First-principles data

At the Boltzmann equation in r2SCAN level, monoclinic LaSbO4 (P2_1/c, No. 14) shows an off-diagonal fraction κ_OD/κ_L at 300 K (BTE, r2SCAN) of 9.52 %, a κ_L anisotropy (max/min) at 300 K from the r²SCAN phonon BTE of 1.71, a lowest directional κ_L at 300 K (r2SCAN) of 3.08 W/m-K, an average phonon linewidth-to-frequency ratio at 300 K from the Boltzmann transport equation with r2SCAN of 2.06 % and a κ_l,avg (300 K, phonon BTE, r2SCAN) of 4.39 W/m-K.
According to DFT-r2SCAN, Ni8Cu3ZnGa2Ge5 (P1) has a ΔH_f of -0.22 eV atom⁻¹.